| Formula | Symmetry | System | Method | Remark | Defect formation energy with E_F halfway between the VBM and CBM [eV] |
|---|---|---|---|---|---|
| CdHgSeS | R3m, No. 160 | Li(Cd) defect, growth conditions giving the lowest defect formation energy | r²SCAN+rVV10 with HSE06 band edges | - | 0.31 |
| sodalite-type Mg4P6N12S | - | V(Mg) defect, growth conditions giving the lowest defect formation energy | r²SCAN with HSE06 band edges | - | 2.31 |
| CuBO2 | I-42d, No. 122 | F(O) defect, growth conditions giving the lowest defect formation energy | r²SCAN with HSE06 band edges | - | 1.61 |
| Ta2Sb2S7 | Imm2, No. 44 | V(Sb) defect, growth conditions giving the lowest defect formation energy | r²SCAN+rVV10 with HSE06 band edges | further charges may be stable | 0.57 |
| SrTiSiO5 | C2/c | Sr vacancy, in the growth that favours it most | r²SCAN with HSE06 band edges | further charges may be stable | 1.92 |
| ZnMg2Te3 | Cc, No. 9 | Li(Mg) defect, Wyckoff 4a (0, 0.08, 0), at the chemical potential limit that most favors the defect | r²SCAN+rVV10 with HSE06 band edges | further charges may be stable | 0.02 |
| InScS3 | Cmc21, No. 36 | Sn(In) defect, growth conditions giving the lowest defect formation energy | r²SCAN+rVV10 with HSE06 band edges | - | 0.29 |
| Cd3BeS4 | I-42m | Be vacancy, in the growth that favours it most | r²SCAN with HSE06 band edges | further charges may be stable | 1.96 |
| LiTlS | P4/nmm | interstitial Tl, in the growth that favours it most | r²SCAN+rVV10 with HSE06 band edges | further charges may be stable | 0.71 |
| orthorhombic GaScSr2O5 | - | Si(Ga) defect, growth conditions giving the lowest defect formation energy | r²SCAN with HSE06 band edges | - | 0.15 |
| Au3SbS3 | R3c, No. 161 | P(S) defect, growth conditions giving the lowest defect formation energy | r²SCAN with HSE06 band edges | - | 1.04 |
| ZnMg3Se4 | P-43m, No. 215 | Zn(Se) defect, growth conditions giving the lowest defect formation energy | r²SCAN+rVV10 with HSE06 band edges | further charges may be stable | 2.93 |
| osmium sesquisilicide | Pbcn, No. 60 | Ga(Si) defect, 8d (0.13, 0.4, 0.4), at the defect's most favourable chemical potentials | r²SCAN with HSE06 band edges | - | 0.16 |
| CsAs2Se3 | Pnma, No. 62 | V(Se) defect, 8d (0.12, 0.51, 0.34), at the defect's most favourable chemical potentials | r²SCAN+rVV10 with HSE06 band edges | further charges may be stable | 1.11 |
| SrZrO3 | Pnma | N on O's site, site 8d at 0.21 0.54 0.71, in the growth that favours it most | r²SCAN with HSE06 band edges | further charges may be stable | 1.48 |
| Ge5Si11 | Cm, No. 8 | Ga(Ge) defect, Wyckoff 2a (0.87, 0, 0.06), at the chemical potential limit that most favors the defect | r²SCAN with HSE06 band edges | - | 0.20 |